## CoGe3Se8 in P-3m1
r2SCAN+rVV10 results
conventional cell volume (Z = 1): 251.2 Å³
volume per atom: 20.93 Å³

## SnP in R-3m
DFT (LDA) results
conventional cell volume (hexagonal axes, 12 atoms): 307.1 Å³

## MgTe in F-43m
DFT (r2SCAN) results
conventional cell volume: 270.5 Å³
number of atoms in the cell: 8
volume per atom: 33.81 Å³

## KCuScSe3 in P21/m
r2SCAN+rVV10 results
conventional cell volume: 296.0 Å³
number of formula units Z: 2

## Ba4Ti2IrO10 in Cmce
DFT (r2SCAN) results
conventional cell volume (Z = 4): 1015 Å³

## B2 ScAl
DFT (PBEsol) results
conventional cell volume: 37.41 Å³
number of atoms in the cell: 2

## Y3Sb2Te in P-3m1
DFT (PBEsol) results
conventional cell volume: 171.2 Å³
number of formula units Z: 1

## RhZnSn in F-43m
hybrid DFT (HSE06) results
conventional cell volume (Z = 4): 224.7 Å³

## In2PAs in Pmn21
GFN1-xTB (tight binding) results
conventional cell volume: 217.9 Å³
number of atoms in the cell: 8

## B32 LiCd
DFT (LDA) results
conventional cell volume: 267.9 Å³
number of atoms in the cell: 16
volume per atom: 16.74 Å³

## NaCl-type ThS
B3LYP results
conventional cell volume (Z = 4): 192.9 Å³

## Li3Sm2YTe6 in C2/m
r2SCAN+rVV10 results
conventional cell volume: 697.2 Å³
number of formula units Z: 2
volume per atom: 29.05 Å³